Computed values

Within r²SCAN, Lu2GeO5 [No. 62] (600 K) is found to have a third-order force as a percentage of the second-order force for classical thermal displacements of 20, a four-phonon percentage of the total scattering rate of heat-carrying phonons of 6 and a percentage of lattice thermal conductivity from wave-like tunnelling of 15.
RbNdS2 [No. 166] (300 K) was studied in r²SCAN+rVV10, where its third-order force as a percentage of the second-order force for classical thermal displacements equals 21, its four-phonon percentage of the total scattering rate of heat-carrying phonons equals 10 and its percentage of lattice thermal conductivity from wave-like tunnelling equals 2.
Within r²SCAN+rVV10, In4Se3S2 [No. 12] (300 K) is found to have a third-order force as a percentage of the second-order force for classical thermal displacements of 24, a four-phonon percentage of the total scattering rate of heat-carrying phonons of 10 and a percentage of lattice thermal conductivity from wave-like tunnelling of 10.
Within r²SCAN, ZnTeO4 [P2/c] (at 300 K) is found to have a third-order force as a percentage of the second-order force for classical thermal displacements of 13, a four-phonon percentage of the total scattering rate of heat-carrying phonons of 11 and a percentage of lattice thermal conductivity from wave-like tunnelling of 5.
Within r²SCAN, CrN2 [No. 187] (300 K) is found to have a third-order force as a percentage of the second-order force for classical thermal displacements of 10, a four-phonon percentage of the total scattering rate of heat-carrying phonons of 1 and a percentage of lattice thermal conductivity from wave-like tunnelling of 0.00.
Within r²SCAN+rVV10, FeIn2Se4 [No. 121] (300 K) is found to have a third-order force as a percentage of the second-order force for classical thermal displacements of 21, a four-phonon percentage of the total scattering rate of heat-carrying phonons of 14 and a percentage of lattice thermal conductivity from wave-like tunnelling of 1.
Within r²SCAN, CaYAgSe3 [No. 11] (300 K) is found to have a third-order force as a percentage of the second-order force for classical thermal displacements of 21, a four-phonon percentage of the total scattering rate of heat-carrying phonons of 13 and a percentage of lattice thermal conductivity from wave-like tunnelling of 18.
Within r²SCAN+rVV10, Sn3Se2S2 [No. 12] (300 K) is found to have a third-order force as a percentage of the second-order force for classical thermal displacements of 18, a four-phonon percentage of the total scattering rate of heat-carrying phonons of 15 and a percentage of lattice thermal conductivity from wave-like tunnelling of 4.
Within r²SCAN+rVV10, K3AsS3 [No. 198] (300 K) is found to have a third-order force as a percentage of the second-order force for classical thermal displacements of 25, a four-phonon percentage of the total scattering rate of heat-carrying phonons of 17 and a percentage of lattice thermal conductivity from wave-like tunnelling of 40.
Sn3O4 [No. 14] (600 K) was studied in r²SCAN+rVV10, where its third-order force as a percentage of the second-order force for classical thermal displacements equals 23, its four-phonon percentage of the total scattering rate of heat-carrying phonons equals 9 and its percentage of lattice thermal conductivity from wave-like tunnelling equals 7.
Within r²SCAN+rVV10, PtSeS [No. 11] (600 K) is found to have a third-order force as a percentage of the second-order force for classical thermal displacements of 19, a four-phonon percentage of the total scattering rate of heat-carrying phonons of 8 and a percentage of lattice thermal conductivity from wave-like tunnelling of 0.00.
Within r²SCAN, double perovskite Sr2ZnUO6 (300 K) is found to have a third-order force as a percentage of the second-order force for classical thermal displacements of 14, a four-phonon percentage of the total scattering rate of heat-carrying phonons of 9 and a percentage of lattice thermal conductivity from wave-like tunnelling of 21.